Simulation summary

r²SCAN gives AgSO4 (P-1) (300 K) a 50% quantile of the κ_L-weighted phonon frequency distribution of 50 cm-1.
r²SCAN predicts that AgVO3 (R-3) (300 K) has a 50% quantile of the κ_L-weighted phonon frequency distribution of 51 cm-1 and a 90% quantile of the κ_L-weighted phonon frequency distribution of 285 cm-1.
r²SCAN gives NbV2Al (Fm-3m) (at 600 K) a 50% quantile of the κ_L-weighted phonon frequency distribution of 142 cm-1 and a 90% quantile of the κ_L-weighted phonon frequency distribution of 239 cm-1.
r²SCAN+rVV10 gives Ga4Sb3As (P-43m) (300 K) a 50% quantile of the κ_L-weighted phonon frequency distribution of 41 cm-1 and a 90% quantile of the κ_L-weighted phonon frequency distribution of 90 cm-1.
r²SCAN+U gives Co2B2O5 (P-1) (600 K) a 50% quantile of the κ_L-weighted phonon frequency distribution of 70 cm-1 and a 90% quantile of the κ_L-weighted phonon frequency distribution of 215 cm-1.
r²SCAN predicts that M'-YbTaO4 (300 K) has a 50% quantile of the κ_L-weighted phonon frequency distribution of 65 cm-1 and a 90% quantile of the κ_L-weighted phonon frequency distribution of 307 cm-1.
r²SCAN gives Ca3Al3N5 (P-1) (300 K) a 50% quantile of the κ_L-weighted phonon frequency distribution of 73 cm-1 and a 90% quantile of the κ_L-weighted phonon frequency distribution of 321 cm-1.
r²SCAN+U predicts that Mn3B7O13F (R3c) (300 K) has a 50% quantile of the κ_L-weighted phonon frequency distribution of 78 cm-1 and a 90% quantile of the κ_L-weighted phonon frequency distribution of 210 cm-1.
r²SCAN+U gives SrBiMnFeO6 (R3) (300 K) a 50% quantile of the κ_L-weighted phonon frequency distribution of 47 cm-1 and a 90% quantile of the κ_L-weighted phonon frequency distribution of 227 cm-1.
r²SCAN+U predicts that ScZrMoO6 (P4_2nm) (300 K) has a 50% quantile of the κ_L-weighted phonon frequency distribution of 84 cm-1 and a 90% quantile of the κ_L-weighted phonon frequency distribution of 228 cm-1.
r²SCAN gives Mg3N2 (Ia-3) (at 300 K) a 50% quantile of the κ_L-weighted phonon frequency distribution of 88 cm-1 and a 90% quantile of the κ_L-weighted phonon frequency distribution of 193 cm-1.
r²SCAN gives BaO (P63/mmc) (at 300 K) a 50% quantile of the κ_L-weighted phonon frequency distribution of 71 cm-1 and a 90% quantile of the κ_L-weighted phonon frequency distribution of 311 cm-1.
r²SCAN gives RbTlMgF4 (I4mm) (300 K) a 50% quantile of the κ_L-weighted phonon frequency distribution of 75 cm-1 and a 90% quantile of the κ_L-weighted phonon frequency distribution of 338 cm-1.
r²SCAN predicts that CuF3 (P6_322) (300 K) has a 50% quantile of the κ_L-weighted phonon frequency distribution of 94 cm-1 and a 90% quantile of the κ_L-weighted phonon frequency distribution of 208 cm-1.
r²SCAN+U predicts that La2CoAlO6 (R-3) (at 300 K) has a 50% quantile of the κ_L-weighted phonon frequency distribution of 112 cm-1 and a 90% quantile of the κ_L-weighted phonon frequency distribution of 369 cm-1.
r²SCAN predicts that CuAu-ordered Ga2AsP (P-4m2) (600 K) has a 50% quantile of the κ_L-weighted phonon frequency distribution of 55 cm-1 and a 90% quantile of the κ_L-weighted phonon frequency distribution of 117 cm-1.
r²SCAN predicts that BaCu2SnS4 (P3_121) (300 K) has a 50% quantile of the κ_L-weighted phonon frequency distribution of 31 cm-1 and a 90% quantile of the κ_L-weighted phonon frequency distribution of 56 cm-1.
r²SCAN+rVV10 gives TlDyS2 (R-3m) (300 K) a 50% quantile of the κ_L-weighted phonon frequency distribution of 62 cm-1 and a 90% quantile of the κ_L-weighted phonon frequency distribution of 129 cm-1.
r²SCAN gives B20 PtAl (P2_13) (300 K) a 50% quantile of the κ_L-weighted phonon frequency distribution of 68 cm-1 and a 90% quantile of the κ_L-weighted phonon frequency distribution of 104 cm-1.
r²SCAN predicts that Ca2CuO3 (Immm) (300 K) has a 50% quantile of the κ_L-weighted phonon frequency distribution of 111 cm-1 and a 90% quantile of the κ_L-weighted phonon frequency distribution of 272 cm-1.
r²SCAN gives SrTiN2 (P4/nmm) (300 K) a 50% quantile of the κ_L-weighted phonon frequency distribution of 86 cm-1 and a 90% quantile of the κ_L-weighted phonon frequency distribution of 422 cm-1.
r²SCAN predicts that alpha-Mg2C3 (300 K) has a 50% quantile of the κ_L-weighted phonon frequency distribution of 113 cm-1 and a 90% quantile of the κ_L-weighted phonon frequency distribution of 261 cm-1.
r²SCAN+U predicts that MnGa2O4 (I-4) (at 300 K) has a 50% quantile of the κ_L-weighted phonon frequency distribution of 64 cm-1 and a 90% quantile of the κ_L-weighted phonon frequency distribution of 140 cm-1.
r²SCAN+U gives BiCrTiO6 (P4_2nm) (300 K) a 50% quantile of the κ_L-weighted phonon frequency distribution of 61 cm-1 and a 90% quantile of the κ_L-weighted phonon frequency distribution of 202 cm-1.